Task: estimate the r2SCAN result for intermetallic LaMg2Ga (Cmcm).
Answer: CIE 1976 lightness 84, CIELAB a* 0.00, yellowness (b*) -1 and metric chroma C*_ab 1

Q: What does r2SCAN give for Pt3O4 (platinum(II,IV) oxide) (Pm-3n)?
A: The CIE 1976 lightness is 61, the CIELAB a* is -17, the yellowness (b*) is -4 and the metric chroma C*_ab is 17.